Simulation summary

| formula | space group | theory | remark | result |
|---|---|---|---|---|
| La₂MgTe₄ | Fd-3m | r²SCAN+rVV10 | - | total spin moment 0.00 μB per formula unit |
| Y₂WMoB₈ | Pmc2₁ | DFT (r2SCAN) | - | total spin moment 0.00 μB per formula unit |
| NiRh₉Ir₂ | P4/mmm | DFT (r2SCAN) | - | magnetic moment 0.00 μB/formula unit |
| CaAlO(BO₃) | Ccc2 | DFT (r2SCAN) | - | magnetic moment 0.00 μB/formula unit |
| VSSe | P3m1 | DFT (LDA) | doubtful | total moment μ_tot 0.00 μB per formula unit |
| Cs3Sb2Cl9 | Pnma | r²SCAN+rVV10 | - | total magnetic moment 0.00 μB per formula unit |
| MgCd₂O₃ | Cmc2₁ | DFT (r2SCAN) | - | total magnetic moment per formula unit 0.00 μB |
| MoVSe₄ | Cmmm | DFT (LDA) | - | total spin moment 0.28 μB per formula unit |
| rock-salt columbium carbide | - | revTPSS | - | net moment 0.00 μB/formula unit |
| MgPuO₂(OH)₄·2H₂O | P-1 | hybrid DFT (HSE06) | - | net moment per formula unit 2.00 μB |
| Mg3HfO5 | Pc | DFT (r2SCAN) | - | net moment 0.00 μB/formula unit |
| TbOs₂Si₂ | I4/mmm | DFT (PBEsol) | - | total magnetization per formula unit 0.00 μ_B |